Q: What does r2SCAN+rVV10 with HSE06 band edges give for the orthorhombic CsS(011)/hexagonal GaN(11-20) interface?
A: The valence band offset ΔEv (positive if lower in GaN) is 0.59 eV and the conduction band offset ΔEc (positive if lower in GaN) is 0.09 eV.

Task: estimate the PET-OMAD-S (machine-learned potential) result for InGa3P3As (R3m, No. 160).
Answer: softest optical mode frequency at q = 0 (negative if unstable) 45.17 cm-1

Task: estimate the PBEsol+DMFT result for CaTiSeO6 (P312, No. 149).
Answer: maximum long-time d-shell magnetic moment in the paramagnetic phase 0.000 μB and maximum short-time (τ = 0) d-shell moment 1.144 μB

Q: What does r2SCAN+U give for CaFe3Ti4O12 (Im-3, No. 204)?
A: The K0 is 217 GPa.

Task: estimate the PBEsol result for Pt4AgTiCu4 (Pmmm, No. 47) (pressurized to 20 GPa) (remark: without LO-TO splitting).
Answer: highest-frequency Γ mode without LO–TO splitting 308 cm-1

Q: What does r2SCAN+rVV10 give for ZrBr2Cl6 (C2/c, No. 15)?
A: The V/N is 29.5 A^3/atom.

Task: estimate the r2SCAN+U result for CaInCr2O8 (I-4m2, No. 119).
Answer: per-atom electron population of the occupied O(2p) states 4.8 and occupied O 2p band center relative to the valence band maximum -4.01 eV

Task: estimate the HSE06+D3(BJ) result for ZnAsS3 (C2/m, No. 12).
Answer: K0 40 GPa

Q: What does r2SCAN+rVV10 give for Cs2PaUS6 (Fm-3m, No. 225)?
A: The net magnetization is 0.00 μB/atom.

Task: estimate the HSE06 result for MnIn(BF4)F2 (C2).
Answer: computed band gap Eg 4.34 eV

Task: estimate the r²SCAN result for the (001) surface plane of TbMoO4F (P21/c, No. 14) (terminated by O over F (out of OF), O (out of OF) and Mo, from the bulk band edges) (remark: 4f levels left out).
Answer: surface ionization potential (IP) 9.04 eV

Q: What does r²SCAN give for Rb2Rh(NO3)5·H2O (P-1, No. 2)?
A: The K/μ is 1.93, the longitudinal speed of sound is 2.98 km s⁻¹, the transverse sound velocity is 1.65 km s⁻¹, the mean sound speed is 1.84 km s⁻¹, the Debye temperature (ΘD) is 231 K and the minimum lattice contribution to the thermal conductivity is 0.62 W/mK.